Computed values

crystal & space group & functional & states at the Fermi level [per eV per atom] \\
\hline
TiTaP & Pnma & r2SCAN meta-GGA & 0.47 \\
Sc6AlSn2 & P-62m & r2SCAN meta-GGA & 0.50 \\
Sr3LaAg4 & P4/mmm & r2SCAN meta-GGA & 0.86 \\
Ti20Se19 & P1 & r2SCAN meta-GGA & 0.30 \\
Ca5Ag3 & P63/mcm & r2SCAN meta-GGA & 0.61 \\
Hf6IrN & P-1 & r2SCAN meta-GGA & 0.46 \\
Ni6GaAs & P4/mmm & r2SCAN meta-GGA & 0.55 \\
VCoIrZn & F-43m & r2SCAN meta-GGA & 0.40 \\
Ba6Sb2PSe & P21/c & r2SCAN+rVV10 & 0.33 \\
MnCoGa2 & I4/mmm & r2SCAN meta-GGA & 0.28 \\
Cs2KInCl5 & Cmc21 & r2SCAN+rVV10 & 0.073 \\
Ba3Sr2Mg2Au4 & P-3m1 & r2SCAN+rVV10 & 0.59 \\
RhGe13Si17P & P1 & r2SCAN meta-GGA & 0.023 \\
Sc2Zr3Si4 & P21/c & r2SCAN meta-GGA & 0.60 \\
Ba4AgIn & C2/c & r2SCAN meta-GGA & 0.86 \\
Ti2Fe2Zn & Immm & r2SCAN meta-GGA & 0.81 \\